## ordered Mg₀.₂₅Zn₀.₇₅Co (P4/mmm)
r2SCAN meta-GGA results
unit cell volume (8 atoms): 100.5 Å³
volume per atom: 12.57 Å³

## NbSe₂ (P6₃mc)
rev-vdW-DF2 results
volume of the unit cell (6 atoms): 131.6 Å³

## Pb₃ZrHf₂O₉ (Cm)
r2SCAN meta-GGA results
volume of the unit cell (30 atoms): 431.9 Å³

## Fe₄Ni₂GaGe (P4̄m2)
DFT (PBEsol) results
cell volume: 91.28 Å³
number of atoms in the cell: 8
volume per atom: 11.41 Å³

## alpha-GeTe (R3m)
optB88-vdW results
cell volume (hexagonal axes): 171.4 Å³
number of formula units Z: 3

## CsTl₂VF₆ (R3̄)
PBE+U results
unit-cell volume (hexagonal axes, 60 atoms): 1367 Å³

## Ca3Ni2Ga4 (C2/m)
r2SCAN meta-GGA results
conventional cell volume: 365.4 Å³
number of formula units Z: 2
volume per atom: 20.30 Å³

## MnMg₂In (Fm3̄m)
r2SCAN meta-GGA results
unit-cell volume (Z = 4): 324.0 Å³

## K₂AgIn₃Se₆ (C2/c)
r2SCAN+rVV10 results
unit cell volume (96 atoms): 2869 Å³

## In4B4As3Sb5 (Pmm2)
r2SCAN meta-GGA results
unit cell volume: 381.2 Å³
number of atoms in the cell: 16
volume per atom: 23.82 Å³

## NbBr₃ (Pmmn)
r2SCAN+rVV10 results
volume of the conventional unit cell (Z = 4): 461.8 Å³

## FeAs (P6₃/mmc)
DFT (PBEsol) results
remark: not the ground state
cell volume: 54.00 Å³
number of atoms in the cell: 4
volume per atom: 13.50 Å³

## Cu₄Cd₃SnBi₄ (P4̄3m)
MS-PBEl results
conventional cell volume: 273.2 Å³
number of atoms in the cell: 12

## Cs2PtCl3I3 (R3m)
DFT (PBEsol) results
volume of the conventional unit cell (hexagonal axes, 27 atoms): 964.1 Å³

## Bi2MnGaO6 (C2/c)
r2SCAN+U+rVV10 results
conventional cell volume: 483.6 Å³
number of formula units Z: 4
volume per atom: 12.09 Å³

## La₄PtAg₃ (P4/mmm)
r2SCAN meta-GGA results
volume of the unit cell: 215.0 Å³
number of formula units Z: 1
volume per atom: 26.87 Å³

## Cu₃Cl₄ (I4̄2m)
r2SCAN+rVV10 results
unit-cell volume: 283.8 Å³
number of atoms in the cell: 14

## Pt₂GeSi (Pmc2₁)
MACE-MPA-0 (machine-learned potential) results
volume of the conventional unit cell: 255.2 Å³
number of formula units Z: 4

## Hf₂CuAl₃ (R3̄m)
r2SCAN meta-GGA results
volume of the unit cell (hexagonal axes): 295.4 Å³
number of atoms in the cell: 18

## Ge3Sn (P63mc)
DFT (PBE) results
cell volume: 215.2 Å³
number of formula units Z: 2

## β-KBH₄
SG4 results
unit cell volume: 143.4 Å³
number of formula units Z: 2

## ScGaO₂Se (P4mm)
r2SCAN meta-GGA results
cell volume V (5 atoms): 75.27 Å³
volume per atom: 15.05 Å³

## Ca₂Te₂O₇ (Cm)
r2SCAN meta-GGA results
unit cell volume (22 atoms): 318.8 Å³

## MgMoO4 (P2/c)
r2SCAN meta-GGA results
volume of the unit cell (12 atoms): 146.4 Å³

## Zn3InN3 (I4/mmm)
r2SCAN meta-GGA results
unit cell volume (28 atoms): 344.1 Å³
volume per atom: 12.29 Å³

## TlCu₄Se₃ (P4/mmm)
DFT (PBEsol) results
unit cell volume (8 atoms): 148.4 Å³

## GeCl₄ (P2₁/c)
r2SCAN+rVV10 results
unit-cell volume (Z = 4): 562.6 Å³

## Hg₂Cu₃S₅ (R3m)
HSE06 hybrid DFT results
cell volume V (hexagonal axes, Z = 3): 613.0 Å³

## CoV2O6 (C2/c)
r2SCAN+U results
conventional cell volume: 373.3 Å³
number of atoms in the cell: 36

## YSc₄Ru₅ (P4/mmm)
MACE-MPA-0 (machine-learned potential) results
volume of the conventional unit cell: 172.9 Å³
number of formula units Z: 1

## W₂NiAl₃ (R3̄m)
DFT-LDA results
cell volume (hexagonal axes, 18 atoms): 238.5 Å³
volume per atom: 13.25 Å³

## PdPt2Bi2 (R-3m)
r2SCAN meta-GGA results
unit cell volume (hexagonal axes): 320.6 Å³
number of atoms in the cell: 15